DFT results

1. Mg2MnO3 (space group I4/mmm): r2SCAN volumetric mass density 4.25 g/cm³, energy relative to the most stable decomposition products 38 meV/atom, cohesive energy Ec 5.11 eV atom⁻¹
2. TiSiC2 (space group P-4m2), -1% biaxial strain in the (110) plane: revPBE theoretical Eg 0.3 eV
3. CaLaTl2 (space group Fm-3m): PBEsol with the coupling to phonons electronic heat capacity coefficient γel 13.23 mJ/(mol K²)
4. Al2S3 (space group Cc): HSE06+D3 mean atomic volume 21 Å3/atom
5. gamma-palladous chloride (space group P21/c), temperature: 600, doping: 21: r2SCAN theoretical band gap (+) or band overlap (−) with spin–orbit coupling 0.78 eV
6. ordered Cs0.5Rb0.5AuCl3 (space group I-4m2): r²SCAN+D3 mean atomic volume 29 Å3/atom
7. SrBe2TeO6 (space group R-3): r2SCAN net magnetic moment μ 0.0 μB/atom
8. La2Ru3Pt3B4 (space group P6/mmm), -1% biaxial strain in the (10-10) plane: optB88-vdW theoretical Eg 0.0 eV